First-principles data

1. Sr3ScHf2O9 [P-3m1, No. 164]: r²SCAN magnetization M 0.07 μ_B/atom
2. NaTiHfTe4 [Cm, No. 8], on the lattice of NaCrHfTe4: GGA-PBEsol magnetization M 0.04 μ_B/atom
3. Y4CP [C2/c, No. 15]: r2SCAN+rVV10 magnetization M 0.11 μ_B/atom
4. Ta9Ir8AuGa2Ge7 [P3m1, No. 156]: r²SCAN magnetization M 0.00 μ_B/atom
5. BiIn4Te3 [R-3m, No. 166]: r2SCAN+rVV10 magnetization M 0.00 μ_B/atom
6. Cr3Ir13 [Amm2]: MVS magnetization M 0.32 μ_B/atom
7. Mg2Ir2Ge [C2/c, No. 15]: r²SCAN magnetization M 0.00 μ_B/atom
8. CoFeB2 [Amm2, No. 38]: HSE06 magnetization M 0.75 μ_B/atom
9. Li2Co2Rh2Ga5 [Cmcm, No. 63]: r²SCAN (remark: the magnetic order is undecided) magnetization M 0.29 μ_B/atom
10. MgAg2MnO4 [P2/m, No. 10]: HSE12s magnetization M 0.38 μ_B/atom
11. AgFe(SO4)2 [C2/m, No. 12]: r2SCAN+U magnetization M 0.00 μ_B/atom
12. Ce3Al [P63/mmc]: HSEsol magnetization M 1.03 μ_B/atom
13. Sb2F5 [C2/c]: r2SCAN+rVV10 magnetization M 0.00 μ_B/atom
14. YW2Si2C [P4/mmm, No. 123]: r²SCAN magnetization M 0.00 μ_B/atom
15. C6H12CoN8O8 [P-1, No. 2]: r2SCAN+rVV10 magnetization M 0.00 μ_B/atom
16. Cr3Co6In2Ga [Immm]: r²SCAN magnetization M 0.83 μ_B/atom
17. Li4Ca3Cr2N6 [C2/m]: r²SCAN magnetization M 0.00 μ_B/atom
18. Zr2Fe2GeSb [I-42d, No. 122], spins ferromagnetic: LDA magnetization M 0.49 μ_B/atom
19. Eu3S4 [I-43d, No. 220]: GGA-PBE magnetization M 2.71 μ_B/atom
20. Sr2CrPaS6 [P21/c]: r²SCAN magnetization M 0.00 μ_B/atom
21. EuAtBr [Pnma, No. 62]: r2SCAN+rVV10 magnetization M 2.33 μ_B/atom
22. Ru6Cu2IrCo6 [Cm, No. 8], +0.8% uniaxial strain along [001]: HSE06 (remark: not the ground state) magnetization M 1.43 μ_B/atom
23. Rb2U3OsO12 [C2/m, No. 12]: r²SCAN magnetization M 0.00 μ_B/atom
24. BiTiOsO6 [Pna21]: HSE06 magnetization M 0.00 μ_B/atom
25. MnRu2Li [R-3m, No. 166]: r²SCAN magnetization M 0.00 μ_B/atom
26. MgNb2N4 [P3, No. 143]: r²SCAN magnetization M 0.01 μ_B/atom
27. ilmenite FeTiO3: r2SCAN+rVV10 magnetization M 0.80 μ_B/atom
28. Sr2BiOsO6 [C2/m, No. 12]: r²SCAN magnetization M 0.00 μ_B/atom
29. CrMoO4 [C2/m, No. 12]: r2SCAN+U magnetization M 0.00 μ_B/atom
30. Cs2NpBr4Cl2 [C2/m]: r2SCAN+U magnetization M 0.00 μ_B/atom
31. Rb2MnCl4 [I4/mmm, No. 139]: r2SCAN+U+rVV10 magnetization M 0.00 μ_B/atom
32. Cr5Te6Se2 [C2/m, No. 12]: r²SCAN magnetization M 1.11 μ_B/atom